At the r2SCAN level, Na₉Ni₇Al₁₂O₃₆ in No. 38 (remark: the magnetic order is undecided) shows a total spin moment of 3.00 μB/formula unit.
At the LDA+SOC level, ferrous pyrophosphate (Fe₂P₂O₇) in No. 12 (remark: other calculations of this phase find no net moment) shows a magnetic moment per formula unit of 8.00 μB.
According to r2SCAN, Sc₄HfN₄ in No. 8 has a total moment μ_tot of 0.00 μB per formula unit.
According to r2SCAN+U, PuTiO₅ in No. 12 has a total magnetic moment of 0.00 μB/formula unit.
At the HSE06 level, MnFeCoPd in P4mm (remark: another spin order may be lower) shows a magnetic moment of 8.98 μB/formula unit.
According to r2SCAN, β-tellurium trioxide has a total magnetic moment of 0.00 μB per formula unit.
According to r2SCAN, MnFe₃Ge₈ in No. 21 (remark: another spin order may be lower) has a total magnetic moment per formula unit of 5.64 μB.
According to r2SCAN, ScMn₂P₂ in No. 139 (remark: doubtful: it relaxed to a cell whose proportions differ from the given one's by over 8%; other calculations of this phase find no net moment) has a total magnetic moment per formula unit of 4.57 μB.
At the r2SCAN level, BaMn₂Bi₂O in No. 123 shows a total spin moment of 0.00 μB per formula unit.
At the r2SCAN level, HfTa₁₁Si₂₄ in No. 5 shows a total magnetic moment per formula unit of 0.00 μB.
According to HSE12s, K₂H₄CoS₂O₁₀ in No. 2 (remark: another spin order may be lower) has a net magnetic moment of 3.00 μB per formula unit.
According to r2SCAN, K₂HgS₂ in No. 57 has a net magnetic moment of 0.00 μB/formula unit.
According to r2SCAN, ScMgB4 in Pmmm has a total spin moment of 0.00 μB/formula unit.
At the HSE06 level, ilmenite-type magnesium metagermanate in No. 148 shows a magnetic moment per formula unit of 0.00 μB.
According to r2SCAN, Sc6Mn3Ni6Ir2Ga in P-3m1 (remark: the magnetic order is undecided) has a total spin moment per formula unit of 0.00 μB.
At the r2SCAN level, Cu2In3Sn in Fmm2 shows a net magnetic moment of 0.00 μB per formula unit.
According to r2SCAN+U, Ag₂NiCl₄ in No. 65 has a magnetic moment of 0.00 μB per formula unit.
At the PBE level, Cd₂MnO₄ in No. 69 shows a net magnetic moment of 0.00 μB per formula unit.
At the r2SCAN level, Ce₂CuRh₅B₂ in No. 139 (remark: another spin order may be lower) shows a magnetic moment of 0.61 μB per formula unit.
At the r2SCAN level, Ba₃Mn₃O₇ in No. 9 shows a total moment μ_tot of 0.00 μB per formula unit.
At the r2SCAN+rVV10 level, Ca₂RuO₃Cl in No. 7 shows a magnetic moment of 0.00 μB per formula unit.
According to r2SCAN+rVV10, Zr₆N₆I₃Cl₅ in No. 1 has a magnetic moment per formula unit of 0.00 μB.
At the PBEsol level, Co₂PdPtNi₈ in No. 12 (remark: another spin order may be lower) shows a net magnetic moment of 9.36 μB per formula unit.
At the r2SCANh level, K₃Na₃Lu₈O₁₅ in No. 156 shows a magnetic moment of 0.00 μB per formula unit.